{"formula": "Mn3Rh", "sg": "Immm", "xc": "r2SCAN meta-GGA", "ρλ along the worst axis [×10⁻¹⁶ Ω m²]": 33.0}
{"formula": "YScZr2", "sg": "Amm2", "xc": "r2SCAN meta-GGA", "ρλ along the worst axis [×10⁻¹⁶ Ω m²]": 21.1}
{"formula": "V2MoB6", "sg": "P6/mmm", "xc": "r2SCAN meta-GGA", "ρλ along the worst axis [×10⁻¹⁶ Ω m²]": 10.9}
{"formula": "Zr5S4", "sg": "I4/m", "xc": "r2SCAN meta-GGA", "ρλ along the worst axis [×10⁻¹⁶ Ω m²]": 25.0}
{"formula": "Zr2Ta4Sn3C3", "sg": "C2/c", "xc": "r2SCAN meta-GGA", "ρλ along the worst axis [×10⁻¹⁶ Ω m²]": 46.0}
{"formula": "TeSe", "sg": "I4/m", "xc": "r2SCAN+rVV10", "ρλ along the worst axis [×10⁻¹⁶ Ω m²]": 59.6}
{"formula": "Pd3Pt3In", "sg": "P63/m", "xc": "r2SCAN meta-GGA", "ρλ along the worst axis [×10⁻¹⁶ Ω m²]": 13.8, "spin polarization of the current [%]": 31}
{"formula": "La3Ru2Cu", "sg": "P4/mmm", "xc": "r2SCAN meta-GGA", "ρλ along the worst axis [×10⁻¹⁶ Ω m²]": 25.0}
{"formula": "YGaAl4", "sg": "Immm", "xc": "r2SCAN meta-GGA", "ρλ along the worst axis [×10⁻¹⁶ Ω m²]": 13.7}
{"formula": "Sr2AgIn5", "sg": "Cmcm", "xc": "r2SCAN meta-GGA", "ρλ along the worst axis [×10⁻¹⁶ Ω m²]": 44.1}
{"formula": "BaPd2Si4", "sg": "I4/mmm", "xc": "r2SCAN meta-GGA", "ρλ along the worst axis [×10⁻¹⁶ Ω m²]": 19.1}
{"formula": "PrCo2Ge2", "sg": "I4/mmm", "xc": "r2SCAN meta-GGA", "ρλ along the worst axis [×10⁻¹⁶ Ω m²]": 19.3}